{"formula": "(0001)-oriented Ca2Ti7O16 surface", "sg": "R-3, rhombohedral", "case": "terminated by 3 O over 3 Ti, from the bulk band edges", "xc": "HSE06", "surface ionisation energy [eV]": 8.25}
{"formula": "AgCuTiTe3", "sg": "C2/m", "case": "(010) surface, ending in AgCuTiTe3 over AgCuTiTe3, from the bulk band edges", "xc": "HSE06", "surface ionisation energy [eV]": 5.29}
{"formula": "Sr3Al2Ge4", "sg": "C2/m", "case": "(110) surface, 3.9 Å film", "xc": "HSE06", "surface ionisation energy [eV]": 3.03}
{"formula": "(110)-oriented Ag2HgGeTe4 surface", "sg": "I-4, tetragonal", "case": "terminated by Te over AgHg, from the bulk band edges", "xc": "HSE06", "surface ionisation energy [eV]": 5.84}
{"formula": "HgP2", "sg": "P63/mmc", "case": "(11-20) surface, 4.9 Å film", "xc": "HSE06", "remark": "doubtful: this k-mesh is coarse for a metal", "surface ionisation energy [eV]": 4.87}
{"formula": "(01-12)-oriented delafossite LuAgO2 surface", "case": "terminated by O over LuAg, from the bulk band edges", "xc": "HSE06", "surface ionisation energy [eV]": 6.09}
{"formula": "(100)-oriented Ag4(SO4)Te surface", "sg": "P213, cubic", "xc": "r2SCAN", "surface ionisation energy [eV]": 6.20}
{"formula": "(10-11)-oriented O3-type KCrO2 surface", "case": "terminated by half a layer of K over O, from the bulk band edges", "xc": "r²SCAN+U", "remark": "The ionisation energy lies outside the usual range, so it may be wrong", "surface ionisation energy [eV]": 1.64}
{"formula": "(110)-oriented chalcopyrite BeSiAs2 surface", "sg": "I-42d, tetragonal", "xc": "r²SCAN+rVV10", "surface ionisation energy [eV]": 5.45}
{"formula": "HgIn4P4S", "sg": "R3m", "case": "(01-120) surface, ending in Hg over In4P4S, from the bulk band edges", "xc": "HSE06", "surface ionisation energy [eV]": 5.53}
{"formula": "Tl3CdICl4", "sg": "C2/m", "case": "(100) surface", "xc": "r²SCAN+rVV10", "surface ionisation energy [eV]": 5.55}
{"formula": "Pb2SeTe", "case": "sheet, on the lattice of Sn2SeTe", "xc": "LDA", "remark": "doubtful", "ionisation energy [eV]": 4.29}
{"formula": "(131)-oriented NiPSe3 surface", "sg": "C2/m, monoclinic", "case": "terminated by P over Ni2Se6, from the bulk band edges", "xc": "r²SCAN+rVV10", "surface ionisation energy [eV]": 5.74}
{"formula": "(10-1)-oriented HgGe(PO4)2 surface", "sg": "C2/m, monoclinic", "xc": "r2SCAN", "surface ionisation energy [eV]": 8.25}
{"formula": "(001)-oriented Zn2TiO4 surface", "sg": "P4322, tetragonal", "case": "terminated by half a layer of Zn over O, from the bulk band edges", "xc": "HSE06", "surface ionisation energy [eV]": 7.24}
{"formula": "CaGaO(BO3)", "sg": "Ccc2, orthorhombic", "case": "(010) surface plane, terminated by O over Ca, from the bulk band edges", "xc": "r2SCAN", "surface ionisation energy [eV]": 6.48}
{"formula": "PtS", "sg": "P42/mmc", "case": "(101) surface", "xc": "r2SCAN", "surface ionisation energy [eV]": 5.67}
{"formula": "(010)-oriented fergusonite ErNbO4 surface", "xc": "r2SCAN", "remark": "4f levels left out", "surface ionisation energy [eV]": 7.86}
{"formula": "(21-30)-oriented BaBPO5 surface", "sg": "P3221, trigonal", "case": "terminated by O (out of BO2) over BaPO2 (out of Ba2BP2O2), O, half a layer of O, BaP, BO (out of BO2), O, 2 O (out of 3 O), O, BO2, BaBPO2 (out of Ba2BP2O2), O, half a layer of O and BaP, from the bulk band edges", "xc": "r2SCAN", "surface ionisation energy [eV]": 7.21}
{"formula": "VI3", "case": "2D sheet", "xc": "PBEsol", "ionisation energy [eV]": 5.22}
{"formula": "(010)-oriented SrCa4O5 surface", "sg": "C2/m, monoclinic", "case": "terminated by SrCa4O5 over SrCa4O5, from the bulk band edges", "xc": "HSE06", "surface ionisation energy [eV]": 4.85}
{"formula": "(110)-oriented SrZnTeO5 surface", "sg": "C2/c, monoclinic", "case": "terminated by SrO over Zn, from the bulk band edges", "xc": "r2SCAN", "surface ionisation energy [eV]": 5.91}
{"formula": "(110)-oriented Ba3P2 surface", "sg": "Ia-3, cubic", "case": "terminated by Ba2P over Ba, from the bulk band edges", "xc": "r²SCAN+rVV10", "surface ionisation energy [eV]": 3.11}
{"formula": "(010)-oriented Ba2SnF8 surface", "sg": "C2/m, monoclinic", "case": "terminated by 2 F over Ba2SnF4, from the bulk band edges", "xc": "HSE06", "surface ionisation energy [eV]": 9.05}